Computed values

[r2SCAN meta-GGA] tetragonal Sr5O4 in No. 129 (remark: the magnetic order is undecided): net magnetic moment μ = 0.01 μ_B/atom
[r2SCAN meta-GGA] rhombohedral Li3BaTcN3 in No. 148: electric field gradient Vzz at N = -2.60 ×10²¹ V/m², EFG asymmetry parameter η at the N site = 0.07, abs(CQ) for N = 1.29 MHz, highest pure quadrupole resonance frequency of nitrogen = 0.986 MHz
[r2SCAN meta-GGA] rhombohedral Co3Ge2 in No. 166, (10-11) facet, terminated by CoGe over Ge: site-projected magnetic moment of the outermost Co atoms = 1.86 Bohr magnetons
[r2SCAN+rVV10] tetragonal In5BrCl4 in No. 87: in-plane (ab) electron effective mass = 0.35 m₀, conduction-band effective mass along c = 1.2 m₀
[r2SCAN meta-GGA] tetragonal Cu2BrCl in No. 122: theoretical bandgap energy = 0.95 eV
[r2SCAN+rVV10] amorphous Hf0.54Si0.46O0.8N0.8 (remark: a learned potential made the glass; this method failed its lab check; its conductivities tend to be low): kAF (T = 100 K) = 0.313 W/m-K, kAF (T = 150 K) = 0.441 W/m-K, kAF (T = 200 K) = 0.545 W/m-K, kAF (T = 250 K) = 0.626 W/m-K, kAF (T = 400 K) = 0.774 W/m-K, kAF (T = 500 K) = 0.826 W/m-K
[r2SCAN+rVV10] orthorhombic bismuth indate (BiInO3) in No. 62: compression modulus = 154 GPa
[r2SCAN with HSE06's shift] amorphous Se48Te27As14Ge11 (remark: a learned potential made the glass; this method failed a lab check: Tauc gap, between like materials): theoretical optical gap E_opt from Tauc extrapolation = 1.195 eV
[r2SCAN meta-GGA] cubic V6GeAs in No. 200: unscreened Drude plasma frequency ħω_p = 3.21 eV, lowest plasmon energy = 21.18 eV, percentage of solar radiation absorbed by an opaque slab = 38 %, visible transmittance T_vis at a film thickness of 10 nm = 14 %, mean imaginary dielectric constant ε₂ due to interband transitions at wavelengths of 800 to 2500 nm = 45
[r2SCAN with spin–orbit coupling] monoclinic Sb3O4Cl in No. 13: magnitude of the valence-band spin splitting = 0.00 meV, linear spin-splitting coefficient for holes = 0.00 eV Å, spin-orbit-induced spin splitting in the conduction band = 0.00 meV, conduction-band spin-splitting coefficient α = 0.00 eV Å
[r2SCAN meta-GGA] rhombohedral Mg2AgAu4In in No. 166: theoretical fundamental gap including spin–orbit effects = 0.00 eV
[r2SCAN+U and HSE06] Ba2MnGe2O7 in P-421m (remark: signs depend on the cell's orientation): piezoelectric strain coefficient d14 = 2.8 pC/N, piezoelectric strain coefficient d36 = -2.1 pC/N
[HSE06 hybrid DFT] wurtzite GaN in P63mc, In on Ga's site next to a vacancy of Ga (remark: In_Ga–v_Ga can rearrange into a lower defect; shallow levels aren't counted): most negative stable charge state = -3 e
[r2SCAN shifted to the HSE06 gap] rhombohedral Ba2Be2HfO6 in No. 166: direct optical absorption onset E_onset at 1 μm⁻¹ = 6.69 eV, theoretical absorption onset energy minus bandgap = 0.37 eV, direct optical absorption onset E_onset at 10 μm⁻¹ = 7.07 eV, direct absorption coefficient at 589 nm = 0.00 per μm, maximum theoretical PV efficiency for a 0.5-micrometer-thick absorber (direct absorption only) = 0.0 %
[r2SCAN meta-GGA] orthorhombic YRhAl3 in No. 62: density of states at the Fermi energy = 0.43 per eV per atom
[DFT-LDA] tetragonal RhNi4 in No. 87, (110) facet, 11.9 Å film: net magnetic moment μ = 0.66 μ_B/atom